First-principles data

Within r2SCAN, Al2 Ba3 Zn4 (C2/m, monoclinic) is found to have a volume of 28.1 Å³/atom. Au5 Pd5 Y2 (C2/m, monoclinic) was studied in r2SCAN, where its interband ε2 (0.5 eV) equals 61, its interband ε2 (0.75 eV) equals 38, its interband ε2 (1 eV) equals 27, its interband ε2 (1.25 eV) equals 24, its interband ε2 (1.5 eV) equals 21 and its interband ε2 (2 eV) equals 18. Ba3 Ca1 O9 Ti1 W1 (P6$_3$mc, hexagonal) was studied in r2SCAN (remark: signs depend on the cell's orientation), where its second-harmonic coefficient (d33) equals -1.53 pm/V and its second-harmonic coefficient (d31) equals 0.76 pm/V. Be1 F4 Rb2 (Pnma, orthorhombic) was studied in r2SCAN, where its electronic permittivity equals 2.00, its ionic permittivity equals 4.18, its refractive index equals 1.42, its birefringence equals 0.004, its reflectance below the gap equals 0.030 and its electronic polarisability equals 6.81 Å³ per formula unit. Experiment gives it a refractive index of 1.383. Within r2SCAN, ordered LaOBr$_{0.25}$Cl$_{0.75}$ (P4mm, tetragonal) is found to have a nearest neighbours (La–O) of 2.38 Å, a nearest neighbours (La–Cl) of 3.15 Å and a nearest neighbours (La–Br) of 3.29 Å. Ru12 Si7 Zr2 (P-6, hexagonal) was studied in r2SCAN, where its energy of formation equals -0.58 eV/atom. Within LDA, zincblende MgTe (uniaxial strain ∥ [001]: -1%) is found to have a computed smallest direct gap of 2.163 eV. In experiments on unstrained MgTe (zincblende, F-43m), the band gap is 3.4 eV (direct, low temperature). Within HSE06, Co1 O2 Se2 Sr2 Zn1 (P3m1, trigonal) (-1.5% uniaxial deformation along [11-20], cell otherwise fixed) (remark: not the ground state) is found to have a net moment of 0.38 μB/atom. Ba1 Cs1 Rb1 S4 Th1 (P2/m, monoclinic) (cell parameters taken from CsRbThPbS$_4$) was studied in HSE06, where its lowest optical phonon at the zone centre (negative if imaginary) equals 47.37 cm⁻¹. Within r2SCAN, In1 Mg2 N4 Ta1 (I-42m, tetragonal) is found to have an electrons per atom (filled shells, In 5s) of 0.8, a band centre from the valence band top (filled shells, In 5s) of -6.21 eV, an electrons per atom (filled shells, In 5p) of 1.1, a band centre from the valence band top (filled shells, In 5p) of -2.71 eV, an electrons per atom (filled shells, Ta 5d) of 2.9 and a band centre from the valence band top (filled shells, Ta 5d) of -2.68 eV. Within BLYP, Cs1 F2 I1 (P6$_3$/mmc, hexagonal) is found to have a computed smallest direct gap of 2.058 eV. Within HSE06, interstitial lithium at the interface of Si$_{0.5}$Ge$_{0.5}$ grown on (111)-oriented silicon (impurity sheet density 1.95×10¹⁴ cm⁻²) (remark: the alloy is an ordered stand-in) is found to have an energy relative to the main interface site (as an interstitial, in the interior of Si) of 0.03 eV, an energy relative to the main interface site (as an interstitial, in the interface) of 0.00 eV and an energy relative to the main interface site (as an interstitial, in the interior of Si0.5Ge0.5) of -0.01 eV. Within r2SCAN+rVV10, ordered Rb$_2$Te$_{0.5}$Se$_{0.5}$ (P4/mmm, tetragonal) is found to have an energy above hull of 13 meV/atom, a cohesive energy of 2.64 eV/atom, a density of 3.27 g/cm³ and a formation energy with spin-orbit coupling of -1.216 eV/atom. Cobalt replacing nickel in Al3 Ni1 (Pmmm, orthorhombic) (1 out of 8) was studied in PET-OMat-S (machine-learned potential), where its substitution energy equals 0.05 eV. Within r2SCAN, Ga3 Pa3 Rh1 Ru2 (P-62m, hexagonal) is found to have an electrons per atom (filled shells, Rh 4d) of 8.2, a band centre from the Fermi level (filled shells, Rh 4d) of -2.86 eV, an electrons per atom (filled shells, Ga 4s) of 1.0, a band centre from the Fermi level (filled shells, Ga 4s) of -6.61 eV, an electrons per atom (filled shells, Ga 4p) of 1.9 and a band centre from the Fermi level (filled shells, Ga 4p) of -2.72 eV. CsCuZnS2 (Cmme) was studied in r2SCAN+rVV10, where its electrons per atom (filled shells, Cs 5p) equals 6.0, its band centre from the valence band top (filled shells, Cs 5p) equals -8.63 eV, its electrons per atom (filled shells, Cu 3d) equals 9.7, its band centre from the valence band top (filled shells, Cu 3d) equals -1.54 eV, its electrons per atom (filled shells, Zn 3d) equals 10 and its band centre from the valence band top (filled shells, Zn 3d) equals -6.62 eV.